Computed values

[AM05] VNiSi [P-62m] (remark: not the ground state; doubtful): energy relative to the Pnma structure = 39.54 meV/atom